Computed values

Mn2CrV3(PO4)6 (P1)
functional: r2SCAN+U
vibrational entropy S_vib at T = 50 K: 32 J/(mol K)
vibrational entropy S_vib at T = 100 K: 130 J/(mol K)
vibrational entropy S_vib at T = 200 K: 364 J/(mol K)
vibrational entropy S_vib at T = 298 K: 569 J/(mol K)
vibrational entropy S_vib at T = 600 K: 1051 J/(mol K)
vibrational entropy S_vib at T = 1000 K: 1469 J/(mol K)

Co7O2(AsO6)(AsO4) (Imma)
functional: r2SCAN+U
heat capacity at constant volume (50 K): 46 J/(mol K)
heat capacity at constant volume (100 K): 155 J/(mol K)
heat capacity at constant volume (200 K): 315 J/(mol K)
heat capacity at constant volume (298 K): 399 J/(mol K)
heat capacity at constant volume (600 K): 485 J/(mol K)
heat capacity at constant volume (1000 K): 508 J/(mol K)

Mg3GaSn2 intermetallic (C2/c)
functional: r2SCAN
E_hull: 137 meV/atom
cohesive energy: 2.48 eV atom⁻¹
total density of states (TDOS) at EF: 0.37 per eV per atom
γ_bare: 5.22 mJ/(mol K²)
density: 4.78 g cm⁻³
formation energy with SOC: -0.064 eV atom⁻¹

Ti3S4Se2 (Cm)
functional: PBEsol+DMFT
Sommerfeld coefficient: 2.304 mJ/(mol K²)